| Compound | Space group | Theory | Formation energy per atom [eV/atom] |
|---|---|---|---|
| La4PdCu | P4/mcc | r2SCAN meta-GGA | -0.3 |